First-principles data

Compound; Symmetry; Case; Theory; Remark; Result; experiment
Rb₃MgH₅; I4/mcm; p-type transport; r²SCAN + SOC; -; "Seebeck coefficient at 600 K and a carrier concentration of 1e+18 cm⁻³ 624 μV/K; Seebeck coefficient at 600 K and a carrier concentration of 1e+19 cm⁻³ 427 μV/K; Seebeck coefficient at 600 K and a carrier concentration of 1e+20 cm⁻³ 235 μV/K; Seebeck coefficient at 600 K and a carrier concentration of 1e+21 cm⁻³ 80 μV/K"; -
CsRbMgCdSb2; Pmm2; 1 + 1 superlattice; r²SCAN+rVV10; -; electron band mass 0.18 m₀; -
SnS₂(0001)/Sb₂Te₃(0001); -; -; r²SCAN+rVV10; -; "work per unit area to separate the interface into two free surfaces 0.231 J/m²; minimum atom–atom distance between film and substrate 3.58 angstrom; interface dipole Δ 0.469 eV"; -
NaGdGe28Te6Se24; Pm; -; HSE06; -; calculated band gap 1.13 eV; -
CCl₃F₃Ge; C2/m; -; HSE06+D3; -; calculated smallest direct gap 6.466 eV; -
SnW₂MoS₈; Pmm2; tantalum dopant on a tungsten site (TaW) (site 1 of 2), 1 in 4; r²SCAN+D3(BJ)-ATM; -; ΔE_sub -1.26 eV; -
Sc₂HfN; P6₃/mmc; -; r2SCAN; -; "maximum magnetic moment on an individual atom 0.20 Bohr magnetons; spontaneous magnetization 0.00 T; absolute value of the spin polarization at EF 0.00 %; energy gain of the FM state over the most stable alternative spin configuration -7 meV per magnetic atom"; -
Ca₂SnSe₂S; Imm2; +1.5% biaxial strain in the (001) plane; MACE-MPA-0 (machine-learned potential); -; cell volume per atom 26.9 Å³/atom; -
Cs₄As₂O₇; C2; -; r2SCAN; -; "formation energy relative to the convex hull 0.0 meV/atom; cohesive energy 3.99 eV atom⁻¹; theoretical density 4.64 g/cm3"; -
(H₃O)SO₃Cl; Pnma; -; r²SCAN + SOC; -; "spin splitting of the valence band 0.00 meV; α (VB spin splitting) 0.00 eV Å; conduction band spin-splitting energy 0.00 meV; SOC-induced spin-splitting parameter α (conduction band) 0.00 eV Å"; -
Ag₆SbAsO₈; P23; -; LDA; -; formation enthalpy -0.75 eV atom⁻¹; -
Ga₄GeSe₇; Pc; -; r²SCAN+rVV10; -; cell volume per atom 26.1 Å³/atom; -
ordered ZnSe₀.₂₅S₀.₇₅; R3m; native sulfur interstitial (Sᵢ), in the growth that favours it most; r²SCAN with HSE06 band edges; -; "formation energy (charge +2, Fermi level at VBM) 2.53 eV; formation energy (charge +1, Fermi level at VBM) 2.30 eV; formation energy (charge 0, Fermi level at VBM) 2.49 eV; formation energy (charge -2, Fermi level at VBM) 7.91 eV"; -
GdNiAl₄Ge₂; R-3m; -; r2SCAN; -; "magnitude of the Ni quadrupole coupling constant 3.59 MHz; highest NQR transition frequency for Ni 1.79 MHz; principal component of the electric field gradient at the germanium site -0.30 ×10²¹ V/m²; ηQ(Ge) 0.00; magnitude of the Ge quadrupole coupling constant 1.43 MHz; highest NQR transition frequency for Ge 0.238 MHz"; -
Ta2Si; I4/mcm; -1.5% biaxial strain in the (001) plane; PBEsol; -; lowest zone-center optical phonon frequency (negative if imaginary) 98.21 cm-1; -
Al₄SiO₈; C2/m; antisite aluminum on the silicon sublattice (AlSi); r²SCAN with HSE06 band edges; further charges may be stable; "E_ZPL (electron capture, initial charge 0) 5.04 eV; Franck-Condon shift dFC for capture of an electron by a center of charge 0 1.33 eV; mean phonon energy Eph for capture of an electron by the 0 charge state 83 meV; HR factor S, lower limit (e⁻ capture, charge state 0) 16.1; classical NMP barrier (e⁻ capture, initial charge state 0) 2.57 eV; photoluminescence peak energy for radiative recombination of a conduction-band electron with the defect in charge state 0 3.71 eV"; -
CoGaRhO4; P4122; -; r²SCAN+U; -; B0 198 GPa; -
TiBO₃; C2/c; -; r²SCAN+U; -; "one-dimensional r.m.s. amplitude of vibration of titanium atoms at 0 K 0.039 angstrom; one-dimensional r.m.s. amplitude of vibration of boron atoms at 0 K 0.051 angstrom; one-dimensional r.m.s. amplitude of vibration of oxygen atoms at 0 K 0.053 angstrom"; -
Cu₂CdSiS₄; Pmn2₁; -1.5% uniaxial strain along [010]; HSE06; -; calculated smallest direct gap 2.328 eV; unstrained Cu2CdSiS4 (orthorhombic, Pmn21): band gap 2.45 eV
Sn₂WO₅(100) surface; P2₁/c; outermost layer O, subsurface Sn, from the bulk band edges; HSE06; -; surface electron affinity 3.27 eV; -
InN; F-43m; -; r2SCAN; -; B0 139 GPa; InN (wurtzite, P63mc): bulk modulus 140 GPa (X-ray)
UCrGa₂; P2₁/m; -; r2SCAN; -; "nearest-neighbour bond length d(U–Cr) 2.06 angstrom; NN Ga–Ga separation 2.62 angstrom"; -
Ba₃Ge₂B₆O₁₆(011) surface; P-1; outermost layer a half-occupied layer of Ba, subsurface B, from the bulk band edges; HSE06; -; surface ionization energy 6.10 eV; -
LaPd₂Al₂; I4/mmm; -; r2SCAN; -; "C_abs/V of a small sphere in water (400–700 nm) 36 μm²/μm³; C_abs/V of a small sphere in water (700–1350 nm) 3.9 μm²/μm³"; -
Rb₃Pu(PO₄)₂; C2/m; -; r2SCAN; -; spontaneous magnetization 0.25 T; -
CaMg3Ir; P21/m; -; r2SCAN; -; "principal component of the electric field gradient at the calcium site 3.51 ×10²¹ V/m²; ηQ(Ca) 0.45; magnitude of the Ca quadrupole coupling constant 3.46 MHz; highest NQR transition frequency for Ca 0.726 MHz"; -
pectolite (NaCa₂Si₃O₈(OH)); -; antisite calcium on the sodium sublattice (CaNa), in the growth that favours it most; r²SCAN with HSE06 band edges; -; formation energy (charge +1, Fermi level at VBM) -2.50 eV; -
LaSeF; P-6m2; -; r²SCAN + SOC; -; intrinsic electrical conductivity divided by the relaxation time at 900 K 0.00022 ×10¹⁸ per Ω m s; -
C₁₁H₁₈N₄O₅SZn; P-1; -; r²SCAN+rVV10; -; theoretical density 1.77 g/cm3; -
CoAgAs; P2₁/m; -; r²SCAN+rVV10; the magnetic order is undecided; net spin moment 0.08 μ_B/atom; -
La₂TiRh₃P₄; P-4m2; -; r2SCAN; -; "ħω_p (intraband, unscreened) 2.85 eV; smallest principal value of unscreened ħω_p 0.65 eV; lowest plasmon excitation energy 16.78 eV; solar absorptance of an opaque sample 50 %; daylight transmittance of a 10 nm film 26 %; hyperbolic window width 0.00 eV"; -
ZrTi₂Rh; Immm; -; r2SCAN; -; "hyperbolic window width 0.00 eV; average imaginary part of the interband relative permittivity (800–2500 nm) 46"; -